Rb7NaSi8 (space group #205) by r2SCAN meta-GGA → B0 16 GPa
AuPS2 (space group Pm) by PET-MAD-S 1.6+D3(BJ) (machine-learned potential) → B0 27 GPa
LaMg3Bi3 (space group #148) by r²SCAN+rVV10 → B0 37 GPa
La5Pt2Ag (space group I4/mcm) by r2SCAN meta-GGA → B0 45 GPa
2H-SiC (space group P63mc) by DFT (PBEsol) → B0 222 GPa; vs experimental value: SiC (phase not stated): bulk modulus 230.2 GPa (Birch-Murnaghan fit to 68.4 GPa with K0' = 4, diamond anvil cell compression)
Y2PdGeSi (space group #12) by r2SCAN meta-GGA → B0 103 GPa
Sc5Ag3 (space group #123) by r2SCAN meta-GGA → B0 76 GPa
Hf8RuTe6 (space group Pmmn) by r2SCAN meta-GGA → B0 65 GPa
La4RhSi3 (space group #25) by r2SCAN meta-GGA → B0 64 GPa
Zr5Ru (space group #12) by r2SCAN meta-GGA → B0 103 GPa
Ba4GeSi (space group #166) by r2SCAN meta-GGA → B0 22 GPa
antiperovskite Rb3AuO by r2SCAN meta-GGA → B0 18 GPa
AlPO4 (space group I-4) by r2SCAN meta-GGA → B0 21 GPa; vs experimental value: AlPO4 (berlinite, P3121): bulk modulus 36 GPa (single crystal, isothermal, pressure derivative assumed 4, static compression)
NbAuZn4 (space group #191) by r2SCAN meta-GGA → B0 128 GPa
YScPTe (space group #160) by r2SCAN meta-GGA → B0 80 GPa
Mo3W2Ru (space group P4/mmm) by SevenNet-0 (machine-learned potential) → B0 278 GPa